intermetallic Mg2Pt3Al (Cmmm) was studied in r2SCAN meta-GGA, where its E_hull equals 0.0 meV per atom, its cohesive energy of the solid equals 5.00 eV per atom, its D(E_F) equals 0.19 per eV per atom, its unenhanced Sommerfeld coefficient γ equals 2.76 mJ/(mol K²), its density ρ equals 12.14 g cm⁻³ and its SOC-corrected formation energy equals -0.962 eV per atom.
intermetallic Zr10In3Bi3 (P-62m) was studied in r2SCAN meta-GGA, where its E_hull equals 0.0 meV per atom, its cohesive energy of the solid equals 4.86 eV per atom, its D(E_F) equals 0.54 per eV per atom, its unenhanced Sommerfeld coefficient γ equals 20.5 mJ/(mol K²), its density ρ equals 8.38 g cm⁻³ and its SOC-corrected formation energy equals -0.412 eV per atom.
intermetallic CaLa3Au4 (I4/mmm) was studied in r2SCAN meta-GGA, where its E_hull equals 45 meV per atom, its cohesive energy of the solid equals 4.29 eV per atom, its D(E_F) equals 0.71 per eV per atom, its unenhanced Sommerfeld coefficient γ equals 13.36 mJ/(mol K²), its density ρ equals 9.90 g cm⁻³ and its SOC-corrected formation energy equals -0.862 eV per atom.
Within r2SCAN meta-GGA, intermetallic Mg2AuIn2 (I4/mmm) is found to have an E_hull of 46 meV per atom, a cohesive energy of the solid of 2.61 eV per atom, a D(E_F) of 0.35 per eV per atom, an unenhanced Sommerfeld coefficient γ of 4.10 mJ/(mol K²), a density ρ of 7.32 g cm⁻³ and a SOC-corrected formation energy of -0.293 eV per atom.
Sn2BiTe (tin bismuth telluride) (I41/amd) was studied in r2SCAN+rVV10, where its E_hull equals 63 meV per atom, its cohesive energy of the solid equals 3.07 eV per atom, its D(E_F) equals 0.46 per eV per atom, its unenhanced Sommerfeld coefficient γ equals 4.36 mJ/(mol K²), its density ρ equals 7.68 g cm⁻³ and its SOC-corrected formation energy equals -0.068 eV per atom.
intermetallic MgZr2Ga9 (P4/mmm) was studied in r2SCAN meta-GGA, where its E_hull equals 71 meV per atom, its cohesive energy of the solid equals 3.54 eV per atom, its D(E_F) equals 0.41 per eV per atom, its unenhanced Sommerfeld coefficient γ equals 11.5 mJ/(mol K²) and its density ρ equals 6.70 g cm⁻³.
Ba2SnBi4 (I4/mmm) was studied in r2SCAN+rVV10, where its E_hull equals 131 meV per atom, its cohesive energy of the solid equals 3.16 eV per atom, its D(E_F) equals 0.51 per eV per atom, its unenhanced Sommerfeld coefficient γ equals 8.40 mJ/(mol K²), its density ρ equals 8.03 g cm⁻³ and its SOC-corrected formation energy equals -0.594 eV per atom.
intermetallic VInSn4 (P4/mcc) was studied in r2SCAN meta-GGA, where its E_hull equals 114 meV per atom, its cohesive energy of the solid equals 3.29 eV per atom, its D(E_F) equals 0.43 per eV per atom, its unenhanced Sommerfeld coefficient γ equals 6.06 mJ/(mol K²), its density ρ equals 7.29 g cm⁻³ and its SOC-corrected formation energy equals 0.066 eV per atom.
MoCrNi14 (P4/mmm) was studied in r2SCAN meta-GGA, where its E_hull equals 38 meV per atom, its cohesive energy of the solid equals 4.62 eV per atom, its D(E_F) equals 1.17 per eV per atom, its unenhanced Sommerfeld coefficient γ equals 44.2 mJ/(mol K²) and its density ρ equals 9.22 g cm⁻³.
intermetallic LaScZn2In2 (P3m1) was studied in r2SCAN meta-GGA, where its E_hull equals 4 meV per atom, its cohesive energy of the solid equals 3.15 eV per atom, its D(E_F) equals 0.21 per eV per atom, its unenhanced Sommerfeld coefficient γ equals 3.00 mJ/(mol K²) and its density ρ equals 6.56 g cm⁻³.
Within r2SCAN meta-GGA, intermetallic Sr3Zn3Ga (C2/m) is found to have an E_hull of 19 meV per atom, a cohesive energy of the solid of 2.10 eV per atom, a D(E_F) of 0.65 per eV per atom, an unenhanced Sommerfeld coefficient γ of 10.71 mJ/(mol K²) and a density ρ of 4.50 g cm⁻³.
intermetallic La2PtAu (Amm2) was studied in r2SCAN meta-GGA, where its E_hull equals 13 meV per atom, its cohesive energy of the solid equals 5.32 eV per atom, its D(E_F) equals 0.82 per eV per atom, its unenhanced Sommerfeld coefficient γ equals 7.72 mJ/(mol K²), its density ρ equals 10.51 g cm⁻³ and its SOC-corrected formation energy equals -1.074 eV per atom.
Within r2SCAN meta-GGA, Mo2GeC (P63/mmc) is found to have an E_hull of 96 meV per atom, a cohesive energy of the solid of 5.75 eV per atom, a D(E_F) of 0.51 per eV per atom, an unenhanced Sommerfeld coefficient γ of 4.84 mJ/(mol K²) and a density ρ of 8.65 g cm⁻³.
Y2As (yttrium arsenide) (Cmcm) was studied in r2SCAN+rVV10, where its E_hull equals 124 meV per atom, its cohesive energy of the solid equals 5.01 eV per atom, its D(E_F) equals 0.64 per eV per atom, its unenhanced Sommerfeld coefficient γ equals 4.56 mJ/(mol K²) and its density ρ equals 5.49 g cm⁻³.
Within r2SCAN meta-GGA, intermetallic TiFeCoIn (F-43m) is found to have an E_hull of 152 meV per atom, a cohesive energy of the solid of 4.24 eV per atom, a D(E_F) of 0.52 per eV per atom, an unenhanced Sommerfeld coefficient γ of 4.92 mJ/(mol K²) and a density ρ of 8.02 g cm⁻³.
PrCoSi (praseodymium cobalt silicide) (P4/nmm) was studied in r2SCAN+rVV10, where its E_hull equals 0.0 meV per atom, its D(E_F) equals 0.31 per eV per atom, its unenhanced Sommerfeld coefficient γ equals 2.16 mJ/(mol K²), its density ρ equals 6.59 g cm⁻³ and its total moment (4f moments not included) equals 0.00 μB per formula unit.
Within r2SCAN meta-GGA, Mn8Ge2B3 (Pmmn) is found to have an E_hull of 47 meV per atom, a cohesive energy of the solid of 4.27 eV per atom, a D(E_F) of 0.32 per eV per atom, an unenhanced Sommerfeld coefficient γ of 9.6 mJ/(mol K²) and a density ρ of 6.83 g cm⁻³.
Within r2SCAN meta-GGA, intermetallic LaIr2Al3 (P6/mmm) is found to have an E_hull of 113 meV per atom, a cohesive energy of the solid of 5.65 eV per atom, a D(E_F) of 0.40 per eV per atom, an unenhanced Sommerfeld coefficient γ of 5.58 mJ/(mol K²), a density ρ of 9.25 g cm⁻³ and a SOC-corrected formation energy of -0.819 eV per atom.
Within r2SCAN meta-GGA, intermetallic Pd6CuSn (P4/mmm) is found to have an E_hull of 42 meV per atom, a cohesive energy of the solid of 4.22 eV per atom, a D(E_F) of 0.81 per eV per atom, an unenhanced Sommerfeld coefficient γ of 15.20 mJ/(mol K²), a density ρ of 11.28 g cm⁻³ and a SOC-corrected formation energy of -0.251 eV per atom.
Sc4SbTe3 (I4/mmm) was studied in r2SCAN+rVV10, where its E_hull equals 50 meV per atom, its cohesive energy of the solid equals 4.67 eV per atom, its D(E_F) equals 0.58 per eV per atom, its unenhanced Sommerfeld coefficient γ equals 10.88 mJ/(mol K²), its density ρ equals 5.65 g cm⁻³ and its SOC-corrected formation energy equals -1.267 eV per atom.
Within r2SCAN meta-GGA, TaNbZn (Cmme) is found to have an E_hull of 107 meV per atom, a cohesive energy of the solid of 5.31 eV per atom, a D(E_F) of 0.77 per eV per atom, an unenhanced Sommerfeld coefficient γ of 5.43 mJ/(mol K²), a density ρ of 11.15 g cm⁻³ and a SOC-corrected formation energy of -0.024 eV per atom.
BaYMn2O5 (barium yttrium manganese oxide) (P4/nmm) was studied in r2SCAN+U, where its E_hull equals 0.0 meV per atom, its D(E_F) equals 0.07 per eV per atom, its unenhanced Sommerfeld coefficient γ equals 1.44 mJ/(mol K²) and its density ρ equals 5.86 g cm⁻³.
BaLa2Si6 (barium lanthanum silicide) (P6/mmm) was studied in r2SCAN meta-GGA, where its E_hull equals 76 meV per atom, its cohesive energy of the solid equals 4.76 eV per atom, its D(E_F) equals 0.58 per eV per atom, its unenhanced Sommerfeld coefficient γ equals 12.33 mJ/(mol K²) and its density ρ equals 4.72 g cm⁻³.
Within r2SCAN meta-GGA, TiWCo4 (F-43m) is found to have an E_hull of 113 meV per atom, a cohesive energy of the solid of 5.28 eV per atom, a D(E_F) of 0.55 per eV per atom, an unenhanced Sommerfeld coefficient γ of 7.74 mJ/(mol K²), a density ρ of 10.5 g cm⁻³ and a SOC-corrected formation energy of -0.018 eV per atom.